TiBe2Sr2O6 (R-3m) / r2SCAN meta-GGA / formation energy -3.12 eV/atom
Zn2Ru3La (P6/mmm), spin polarization neglected / r2SCAN meta-GGA / density 9.23 g/cm³ / cohesive energy 4.39 eV/atom / states at Fermi level 1.154 per eV per atom